DFT results

According to r2SCAN+U and PBEsol+U, orthorhombic Sr2YCu2MnO7 in No. 46 has a maximum thickness-shear-mode (TSM) coupling coefficient k² of 0.4 %, a max. e31,f (clamped film) of 0.41 C m⁻² and a maximum energy harvesting figure of merit of 0.97 GPa.
At the DFT-r2SCAN level, SiO2 in C2221 shows a maximum thickness-shear-mode (TSM) coupling coefficient k² of 0.5 %, a max. e31,f (clamped film) of 0.13 C m⁻² and a maximum energy harvesting figure of merit of 0.48 GPa.
According to DFT-r2SCAN, tetragonal B2CS in No. 122 has a maximum thickness-shear-mode (TSM) coupling coefficient k² of 3.6 %, a max. e31,f (clamped film) of 0.88 C m⁻² and a maximum energy harvesting figure of merit of 9.4 GPa.
At the r2SCAN and HSE06 level, triclinic Gd3Lu5O12 in No. 1 shows a maximum thickness-shear-mode (TSM) coupling coefficient k² of 0.0 %, a max. e31,f (clamped film) of 0.06 C m⁻² and a maximum energy harvesting figure of merit of 0.03 GPa.
At the DFT-r2SCAN level, tetragonal LaYCu2O2Se2 in No. 99 shows a maximum thickness-shear-mode (TSM) coupling coefficient k² of 9.7 %, a max. e31,f (clamped film) of 0.82 C m⁻² and a maximum energy harvesting figure of merit of 3.7 GPa.
At the r2SCAN and HSE06 level, Co3VSe2S2 in Cmm2 shows a maximum thickness-shear-mode (TSM) coupling coefficient k² of 0.1 %, a max. e31,f (clamped film) of 0.07 C m⁻² and a maximum energy harvesting figure of merit of 0.05 GPa.
According to DFT-r2SCAN, orthorhombic InGaN2 in No. 26 has a maximum thickness-shear-mode (TSM) coupling coefficient k² of 4.3 %, a max. e31,f (clamped film) of 0.90 C m⁻² and a maximum energy harvesting figure of merit of 7.2 GPa.
According to DFT-r2SCAN, tetragonal aluminium monoxycarbide in No. 115 has a maximum thickness-shear-mode (TSM) coupling coefficient k² of 1.1 %, a max. e31,f (clamped film) of 0.60 C m⁻² and a maximum energy harvesting figure of merit of 3.5 GPa.
According to r2SCAN and PBEsol+U, stannite-type Cu2FeGeSe4 has a maximum thickness-shear-mode (TSM) coupling coefficient k² of 0.3 %, a max. e31,f (clamped film) of 0.13 C m⁻² and a maximum energy harvesting figure of merit of 0.1 GPa.
At the DFT-r2SCAN level, Zn3BeSe4 in I-42m shows a maximum thickness-shear-mode (TSM) coupling coefficient k² of 0.0 %, a max. e31,f (clamped film) of 0.04 C m⁻² and a maximum energy harvesting figure of merit of 0 GPa.
According to DFT-r2SCAN, hexagonal sodium hydrogen phosphoramidate in No. 173 has a maximum thickness-shear-mode (TSM) coupling coefficient k² of 6.4 %, a max. e31,f (clamped film) of 0.04 C m⁻² and a maximum energy harvesting figure of merit of 0.03 GPa.
According to r2SCAN+U and HSE06, triclinic YBi2MnO6 in No. 1 has a maximum thickness-shear-mode (TSM) coupling coefficient k² of 16.4 %, a max. e31,f (clamped film) of 3.04 C m⁻² and a maximum energy harvesting figure of merit of 21.2 GPa.
According to DFT-r2SCAN, tetragonal zinc gallium sulfide in No. 111 has a maximum thickness-shear-mode (TSM) coupling coefficient k² of 0.5 %, a max. e31,f (clamped film) of 0.14 C m⁻² and a maximum energy harvesting figure of merit of 0.23 GPa.
At the r2SCAN+rVV10 and r2SCAN level, orthorhombic AgInTeSe in No. 24 shows a maximum thickness-shear-mode (TSM) coupling coefficient k² of 2.0 %, a max. e31,f (clamped film) of 0.22 C m⁻² and a maximum energy harvesting figure of merit of 0.4 GPa.
At the DFT-r2SCAN level, rhombohedral BiMg2SbO6 in No. 146 shows a maximum thickness-shear-mode (TSM) coupling coefficient k² of 1.7 %, a max. e31,f (clamped film) of 0.65 C m⁻² and a maximum energy harvesting figure of merit of 2.8 GPa.
At the r2SCAN+U and HSE06 level, CaFe2Ti2(PO4)6 in R3 shows a maximum thickness-shear-mode (TSM) coupling coefficient k² of 1.1 %, a max. e31,f (clamped film) of 0.65 C m⁻² and a maximum energy harvesting figure of merit of 2.1 GPa.